formula & symmetry & observed & functional & result \\
\hline
LaRhAs & I4$_{1}$md & - & PBE & density 7.88 g/cm³; energy above competing phases -51 meV/atom; cohesive energy 5.45 eV/atom; states at Fermi level 0.54 per eV per atom \\
YAgTe$_{2}$ & Fd-3m & YAgTe2 (trigonal, CuScS2 type, P3m1): density 6.6 g/cm³ (X-ray) & r2SCAN+rVV10 & density 6.51 g/cm³; energy above competing phases 63 meV/atom; cohesive energy 4.15 eV/atom \\